Simulation summary

CrRhNi2 (space group F222, no. 22) (+1.2% biaxial strain in the (001) plane) was studied in PBEsol+DMFT, where its linear specific heat coefficient γ equals 36.884 mJ/(mol K²).
V2WB6 (space group P6/mmm, no. 191) was studied in PBEsol+DMFT, where its linear specific heat coefficient γ equals 10.206 mJ/(mol K²).
ZrCoGe (space group P4/nmm, no. 129) was studied in PBEsol+DMFT, where its linear specific heat coefficient γ equals 8.592 mJ/(mol K²).
Within PBEsol+DMFT, Rh2Ni3 (space group R-3m) is found to have a linear specific heat coefficient γ of 35.740 mJ/(mol K²).
The (11-20) surface of TiCrAlC (space group P-6m2) (4.4 Å film) was studied in PBEsol+DMFT, where its linear specific heat coefficient γ equals 6.584 mJ/(mol K²).
Within PBEsol+DMFT, MgCo2Sn (space group P4/mmm, no. 123) is found to have a linear specific heat coefficient γ of 8.108 mJ/(mol K²).
Within PBEsol+DMFT, BaRh2Mg3 (space group P6/mmm, no. 191) is found to have a linear specific heat coefficient γ of 7.722 mJ/(mol K²).
alpha-VIr (space group Cmmm) was studied in PBEsol+DMFT, where its linear specific heat coefficient γ equals 4.736 mJ/(mol K²).
Ti3TlC (space group Pm-3m, no. 221) was studied in PBEsol+DMFT, where its linear specific heat coefficient γ equals 12.280 mJ/(mol K²).
Within PBEsol+DMFT, Pd5Ni (space group P4/mmm) is found to have a linear specific heat coefficient γ of 49.668 mJ/(mol K²).
YMn2P2 (space group I4/mmm, no. 139) was studied in PBEsol+DMFT, where its linear specific heat coefficient γ equals 23.365 mJ/(mol K²).
Within PBEsol+DMFT, YFeB (space group P4/nmm, no. 129) is found to have a linear specific heat coefficient γ of 12.309 mJ/(mol K²).